[Boltzmann equation in PET-MAD, on a structure that the potential relaxed and DFT didn't] CuCd₂GaSe₄ (I-42m, tetragonal), temperature: 300, grain: 20: κl,avg (grain size 20 nm, 300 K, MLIP-BTE) = 1.06 W m-1 K-1